Simulation summary

half-Heusler SnCoTa / GGA-PBEsol / static permittivity: 31.0